{"formula": "LaAcO2Te", "sg": "Cmmm", "xc": "DFT-r2SCAN", "unit cell volume (20 atoms) [Å³]": 473.0}
{"formula": "rhombohedral BiPbAg2Ca4", "sg": "R-3m", "xc": "PET-OMAD-S (machine-learned potential)", "unit cell volume (hexagonal axes) [Å³]": 637.4, "number of atoms in the cell": 24}
{"formula": "NaBaTiBiO6", "sg": "F-43m", "xc": "SCAN+rVV10", "conventional cell volume [Å³]": 527.9, "number of atoms in the cell": 40}
{"formula": "cubic aluminum trifluoride", "sg": "Fd-3m", "xc": "DFT-r2SCAN", "volume of the unit cell [Å³]": 894.1, "number of formula units Z": 16}
{"formula": "trigonal PbInScBr6", "sg": "P312", "xc": "DFT (LDA)", "unit cell volume (Z = 1) [Å³]": 291.2}
{"formula": "orthorhombic Ni5Co6Fe", "sg": "Immm", "xc": "PET-OMat-S (machine-learned potential)", "volume of the unit cell (Z = 2) [Å³]": 261.8}
{"formula": "BiReO4(OH)2", "sg": "P1", "xc": "DFT-r2SCAN", "unit cell volume (10 atoms) [Å³]": 117.5}
{"formula": "trigonal AlCuNiZr", "sg": "P-3m1", "xc": "DFT (LDA)", "volume of the conventional unit cell (Z = 2) [Å³]": 114.3}
{"formula": "Li5Cu14Au4As2Cl3", "sg": "P4/mmm", "xc": "DFT-r2SCAN", "unit cell volume [Å³]": 405.7, "number of formula units Z": 1}
{"formula": "orthorhombic Be3SeS2", "sg": "Cmc21", "xc": "DFT-HSE06", "volume of the unit cell [Å³]": 1095, "number of atoms in the cell": 72}
{"formula": "tetragonal ordered Ba0.5Ca0.5ZrO3", "sg": "P4/mmm", "xc": "r2SCAN+D3(BJ)", "unit cell volume (10 atoms) [Å³]": 142.6}
{"formula": "tetragonal Zn2Hg2CdSe5", "sg": "I-4m2", "xc": "PET-OMat-S (machine-learned potential)", "unit cell volume [Å³]": 552.0, "number of formula units Z": 2, "volume per atom [Å³]": 27.60}
{"formula": "hexagonal CuYP", "sg": "P-62m", "xc": "DFT-r2SCAN", "volume of the unit cell [Å³]": 155.7, "number of formula units Z": 3}
{"formula": "tetragonal barium squarate", "sg": "I4/mcm", "xc": "r2SCAN+rVV10", "conventional cell volume (Z = 4) [Å³]": 494.6}
{"formula": "tetragonal Mn2MgCa2P2O2", "sg": "I4/mmm", "xc": "DFT-r2SCAN", "conventional cell volume [Å³]": 284.4, "number of formula units Z": 2, "volume per atom [Å³]": 15.80}
{"formula": "tetragonal SnZn2Zr3", "sg": "P4/mmm", "xc": "SOGGA", "unit cell volume (Z = 1) [Å³]": 113.5}